DFT results

Ca2Sr2I3Br5 in Cm; rVV10; unit-cell volume (24 atoms) 914.4 Å³; volume per atom 38.10 Å³
ZrTa4 in P-1; DFT (PBEsol); unit-cell volume (5 atoms) 92.49 Å³
4H-ZnS; DFT (PBEsol); unit-cell volume (Z = 4) 153.9 Å³
KIn2Bi3 in P-421m; r2SCAN+rVV10; unit-cell volume 397.4 Å³; number of atoms in the cell 12
SrB2PbO6 in R-3; hybrid DFT (HSE06); unit-cell volume (hexagonal axes, Z = 3) 378.3 Å³; volume per atom 12.61 Å³
Fe4TaTi in P-3m1; DFT (r2SCAN); unit-cell volume (12 atoms) 160.8 Å³
CuCd2AlSe4 in I-42m; r2SCAN+rVV10; unit-cell volume (16 atoms) 394.7 Å³
Zn5S4Se in I-4m2; Stillinger-Weber (force field); unit-cell volume 408.8 Å³; number of atoms in the cell 20
Cu2HgZrS2Te2 in C2; hybrid DFT (HSE06); unit-cell volume 412.6 Å³; number of atoms in the cell 16; volume per atom 25.79 Å³
moncheite (PtTe2); rev-vdW-DF2; unit-cell volume 75.25 Å³; number of atoms in the cell 3
La3O in P6322; SevenNet-l3i5 (machine-learned potential); unit-cell volume 221.8 Å³; number of formula units Z 2
YAgAl in Imm2; DFT (PBEsol); unit-cell volume 250.6 Å³; number of formula units Z 4
SnRh2SrP in P4/nmm; DFT (r2SCAN); unit-cell volume (10 atoms) 190.4 Å³
AuNi2PtSc4 in R-3m; DFT (PBEsol); unit-cell volume (hexagonal axes) 402.8 Å³; number of formula units Z 3
Cu3Ti2 in I4/mmm; EAM (force field); unit-cell volume (10 atoms) 142.2 Å³
Ga5CoY in P4/mmm; DFT (r2SCAN); unit-cell volume 118.5 Å³; number of atoms in the cell 7
TiO2 in Pnma; DFT (PBE); unit-cell volume 204.8 Å³; number of formula units Z 4
MgYErS4 in Imma; DFT (r2SCAN); unit-cell volume 682.6 Å³; number of atoms in the cell 28
Nb2Ta2CN in P3m1; PET-MAD-S 1.6 (machine-learned potential); unit-cell volume 82.59 Å³; number of atoms in the cell 6
NiMoZrSi3 in Amm2; DFT (r2SCAN); unit-cell volume (12 atoms) 179.6 Å³; volume per atom 14.97 Å³
BaSrPb2O6 in I-42m; DFT (LDA); unit-cell volume 301.1 Å³; number of atoms in the cell 20; volume per atom 15.06 Å³
CuAgCs2Br5 in P4/mmm; r2SCAN+rVV10; unit-cell volume (Z = 1) 297.8 Å³; volume per atom 33.09 Å³
LiIn5Se8 in P4332; r2SCAN+rVV10; unit-cell volume 1432 Å³; number of atoms in the cell 56
Ga2MgSi2As4 in C2/m; r2SCAN+rVV10; unit-cell volume 404.6 Å³; number of atoms in the cell 18; volume per atom 22.48 Å³